DFT results

r2SCAN run on C₃Ge₃Hf₄Ti₂ (C2/c) finished: energy above hull (E_hull) = 33 meV/atom, cohesive energy (E_coh) = 6.66 eV/atom, density of states at the Fermi level = 0.38 per eV per atom, unrenormalized Sommerfeld coefficient γ_0 = 10.7 mJ/(mol K²), crystallographic density D_x = 9.83 g/cm3, heat of formation with spin-orbit effects included = -0.883 eV/atom
r2SCAN run on Ba₂Ga₆NiRu (R3̄m) finished: energy above hull (E_hull) = 48 meV/atom, cohesive energy (E_coh) = 3.68 eV/atom, density of states at the Fermi level = 0.27 per eV per atom, unrenormalized Sommerfeld coefficient γ_0 = 6.4 mJ/(mol K²), crystallographic density D_x = 6.60 g/cm3
r2SCAN+U run on AsCrNiO₆ (P4₂nm) finished: energy above hull (E_hull) = 110 meV/atom, density of states at the Fermi level = 0.15 per eV per atom, unrenormalized Sommerfeld coefficient γ_0 = 3.15 mJ/(mol K²), crystallographic density D_x = 5.56 g/cm3
r2SCAN run on anti-ThCr2Si2-type BiDy₂O₂ (remark: 4f levels left out) finished: energy above hull (E_hull) = 0.0 meV/atom, density of states at the Fermi level = 0.12 per eV per atom, unrenormalized Sommerfeld coefficient γ_0 = 1.35 mJ/(mol K²), crystallographic density D_x = 9.39 g/cm3, heat of formation with spin-orbit effects included = -2.975 eV/atom
r2SCAN run on Ni4Pt4Ga (I4/mmm) finished: energy above hull (E_hull) = 13 meV/atom, cohesive energy (E_coh) = 5.17 eV/atom, density of states at the Fermi level = 0.69 per eV per atom, unrenormalized Sommerfeld coefficient γ_0 = 14.67 mJ/(mol K²), crystallographic density D_x = 15.3 g/cm3, heat of formation with spin-orbit effects included = -0.246 eV/atom
r2SCAN run on InLa₂Ni₄Sb₃ (P4̄m2) finished: energy above hull (E_hull) = 8 meV/atom, cohesive energy (E_coh) = 4.37 eV/atom, density of states at the Fermi level = 0.48 per eV per atom, unrenormalized Sommerfeld coefficient γ_0 = 11.4 mJ/(mol K²), crystallographic density D_x = 8.21 g/cm3, heat of formation with spin-orbit effects included = -0.714 eV/atom
r2SCAN run on NbTa₄ (I4/m) finished: energy above hull (E_hull) = 8 meV/atom, cohesive energy (E_coh) = 7.65 eV/atom, density of states at the Fermi level = 1.29 per eV per atom, unrenormalized Sommerfeld coefficient γ_0 = 15.25 mJ/(mol K²), crystallographic density D_x = 15.04 g/cm3, heat of formation with spin-orbit effects included = -0.003 eV/atom
r2SCAN run on Ga₄NiTb (Cmcm) finished: energy above hull (E_hull) = 4 meV/atom, density of states at the Fermi level = 0.30 per eV per atom, unrenormalized Sommerfeld coefficient γ_0 = 4.20 mJ/(mol K²), crystallographic density D_x = 8.18 g/cm3
r2SCAN run on Ba6Pd2Ag (P-31m) finished: energy above hull (E_hull) = 17 meV/atom, cohesive energy (E_coh) = 2.94 eV/atom, density of states at the Fermi level = 0.58 per eV per atom, unrenormalized Sommerfeld coefficient γ_0 = 12.24 mJ/(mol K²), crystallographic density D_x = 4.48 g/cm3
r2SCAN run on AgLa₂Mg₁₆ (R3m) finished: energy above hull (E_hull) = 22 meV/atom, cohesive energy (E_coh) = 2.10 eV/atom, density of states at the Fermi level = 0.48 per eV per atom, unrenormalized Sommerfeld coefficient γ_0 = 21.7 mJ/(mol K²), crystallographic density D_x = 2.79 g/cm3
r2SCAN+rVV10 run on Ba₄Bi₅Pd₂ (P2/m) finished: energy above hull (E_hull) = 87 meV/atom, cohesive energy (E_coh) = 3.61 eV/atom, density of states at the Fermi level = 0.42 per eV per atom, unrenormalized Sommerfeld coefficient γ_0 = 10.8 mJ/(mol K²), crystallographic density D_x = 7.92 g/cm3, heat of formation with spin-orbit effects included = -0.837 eV/atom
r2SCAN run on Au₂GaMg (P6₃/mmc) finished: energy above hull (E_hull) = 0.0 meV/atom, cohesive energy (E_coh) = 3.29 eV/atom, density of states at the Fermi level = 0.21 per eV per atom, unrenormalized Sommerfeld coefficient γ_0 = 2.00 mJ/(mol K²), crystallographic density D_x = 11.2 g/cm3, heat of formation with spin-orbit effects included = -0.458 eV/atom
r2SCAN+U run on C₂CuEuO₆ (C2/c) finished: energy above hull (E_hull) = 0.0 meV/atom, density of states at the Fermi level = 0.69 per eV per atom, unrenormalized Sommerfeld coefficient γ_0 = 16.4 mJ/(mol K²), crystallographic density D_x = 4.95 g/cm3
r2SCAN run on Ge₂MgPd₂Th (P3̄m1) finished: energy above hull (E_hull) = 0.0 meV/atom, cohesive energy (E_coh) = 4.71 eV/atom, density of states at the Fermi level = 0.50 per eV per atom, unrenormalized Sommerfeld coefficient γ_0 = 7.14 mJ/(mol K²), crystallographic density D_x = 9.00 g/cm3, heat of formation with spin-orbit effects included = -0.776 eV/atom
r2SCAN+rVV10 run on CaLa₂Sb₄Y (P2/m) finished: energy above hull (E_hull) = 66 meV/atom, cohesive energy (E_coh) = 4.59 eV/atom, density of states at the Fermi level = 0.50 per eV per atom, unrenormalized Sommerfeld coefficient γ_0 = 9.36 mJ/(mol K²), crystallographic density D_x = 5.66 g/cm3, heat of formation with spin-orbit effects included = -1.327 eV/atom
r2SCAN+rVV10 run on Au₅Sb₂Sn₂ (C2/m) finished: energy above hull (E_hull) = 116 meV/atom, cohesive energy (E_coh) = 3.47 eV/atom, density of states at the Fermi level = 0.35 per eV per atom, unrenormalized Sommerfeld coefficient γ_0 = 7.56 mJ/(mol K²), crystallographic density D_x = 11.47 g/cm3, heat of formation with spin-orbit effects included = 0.038 eV/atom
r2SCAN run on Cu₃Hf₂Rh (P4mm) finished: energy above hull (E_hull) = 62 meV/atom, cohesive energy (E_coh) = 5.34 eV/atom, density of states at the Fermi level = 0.41 per eV per atom, unrenormalized Sommerfeld coefficient γ_0 = 5.76 mJ/(mol K²), crystallographic density D_x = 11.84 g/cm3, heat of formation with spin-orbit effects included = -0.372 eV/atom
r2SCAN run on InLa₁₅Mg₄ (P4/mmm) finished: energy above hull (E_hull) = 34 meV/atom, cohesive energy (E_coh) = 3.51 eV/atom, density of states at the Fermi level = 1.24 per eV per atom, unrenormalized Sommerfeld coefficient γ_0 = 58.4 mJ/(mol K²), crystallographic density D_x = 5.68 g/cm3
r2SCAN run on Ba4Cu (I4/m) finished: energy above hull (E_hull) = 61 meV/atom, cohesive energy (E_coh) = 2.36 eV/atom, density of states at the Fermi level = 0.90 per eV per atom, unrenormalized Sommerfeld coefficient γ_0 = 10.60 mJ/(mol K²), crystallographic density D_x = 4.12 g/cm3
r2SCAN+rVV10 run on Ag₅PdTe₆ (C2/m) finished: energy above hull (E_hull) = 50 meV/atom, cohesive energy (E_coh) = 3.03 eV/atom, density of states at the Fermi level = 0.49 per eV per atom, unrenormalized Sommerfeld coefficient γ_0 = 13.9 mJ/(mol K²), crystallographic density D_x = 8.13 g/cm3, heat of formation with spin-orbit effects included = -0.086 eV/atom
r2SCAN run on AgFS (P1̄) finished: energy above hull (E_hull) = 76 meV/atom, cohesive energy (E_coh) = 2.97 eV/atom, density of states at the Fermi level = 0.14 per eV per atom, unrenormalized Sommerfeld coefficient γ_0 = 0.99 mJ/(mol K²), crystallographic density D_x = 5.15 g/cm3
r2SCAN run on AlGa₂La₂ (C2/m) finished: energy above hull (E_hull) = 27 meV/atom, cohesive energy (E_coh) = 4.09 eV/atom, density of states at the Fermi level = 0.46 per eV per atom, unrenormalized Sommerfeld coefficient γ_0 = 5.50 mJ/(mol K²), crystallographic density D_x = 5.85 g/cm3
r2SCAN run on Ca₁₂GaNi₆ (Im3̄) finished: energy above hull (E_hull) = 92 meV/atom, cohesive energy (E_coh) = 2.99 eV/atom, density of states at the Fermi level = 0.49 per eV per atom, unrenormalized Sommerfeld coefficient γ_0 = 21.8 mJ/(mol K²), crystallographic density D_x = 2.98 g/cm3
r2SCAN run on AgAu₂Sb (Pmmm) finished: energy above hull (E_hull) = 71 meV/atom, cohesive energy (E_coh) = 3.06 eV/atom, density of states at the Fermi level = 0.35 per eV per atom, unrenormalized Sommerfeld coefficient γ_0 = 3.32 mJ/(mol K²), crystallographic density D_x = 12.56 g/cm3, heat of formation with spin-orbit effects included = 0.012 eV/atom
r2SCAN+rVV10 run on Sr3Y3MgSe8 (R-3m) finished: energy above hull (E_hull) = 48 meV/atom, cohesive energy (E_coh) = 4.95 eV/atom, density of states at the Fermi level = 0.21 per eV per atom, unrenormalized Sommerfeld coefficient γ_0 = 7.5 mJ/(mol K²), crystallographic density D_x = 4.74 g/cm3
r2SCAN+U+rVV10 run on Co2PuI8 (P-1) finished: energy above hull (E_hull) = 72 meV/atom, density of states at the Fermi level = 0.57 per eV per atom, unrenormalized Sommerfeld coefficient γ_0 = 14.7 mJ/(mol K²), crystallographic density D_x = 5.32 g/cm3, heat of formation with spin-orbit effects included = -0.588 eV/atom
r2SCAN run on YCo3ZnB (P6/mmm) finished: energy above hull (E_hull) = 48 meV/atom, cohesive energy (E_coh) = 4.61 eV/atom, density of states at the Fermi level = 0.60 per eV per atom, unrenormalized Sommerfeld coefficient γ_0 = 8.46 mJ/(mol K²), crystallographic density D_x = 7.44 g/cm3
r2SCAN run on Sc4IrGa3 (P4/mmm) finished: energy above hull (E_hull) = 29 meV/atom, cohesive energy (E_coh) = 4.73 eV/atom, density of states at the Fermi level = 0.43 per eV per atom, unrenormalized Sommerfeld coefficient γ_0 = 8.16 mJ/(mol K²), crystallographic density D_x = 6.66 g/cm3, heat of formation with spin-orbit effects included = -0.759 eV/atom
r2SCAN run on B₄Mo₂V (Immm) finished: energy above hull (E_hull) = 24 meV/atom, cohesive energy (E_coh) = 6.42 eV/atom, density of states at the Fermi level = 0.34 per eV per atom, unrenormalized Sommerfeld coefficient γ_0 = 5.67 mJ/(mol K²), crystallographic density D_x = 7.34 g/cm3
r2SCAN run on CuIn₅Y (P4/mmm) finished: energy above hull (E_hull) = 35 meV/atom, cohesive energy (E_coh) = 3.16 eV/atom, density of states at the Fermi level = 0.35 per eV per atom, unrenormalized Sommerfeld coefficient γ_0 = 5.81 mJ/(mol K²), crystallographic density D_x = 7.45 g/cm3
r2SCAN run on AlCa₂Ge (Amm2) finished: energy above hull (E_hull) = 32 meV/atom, cohesive energy (E_coh) = 3.48 eV/atom, density of states at the Fermi level = 0.28 per eV per atom, unrenormalized Sommerfeld coefficient γ_0 = 2.64 mJ/(mol K²), crystallographic density D_x = 2.83 g/cm3
r2SCAN run on BaCu₂In₃ (P6/mmm) finished: energy above hull (E_hull) = 112 meV/atom, cohesive energy (E_coh) = 3.10 eV/atom, density of states at the Fermi level = 0.35 per eV per atom, unrenormalized Sommerfeld coefficient γ_0 = 5.04 mJ/(mol K²), crystallographic density D_x = 7.28 g/cm3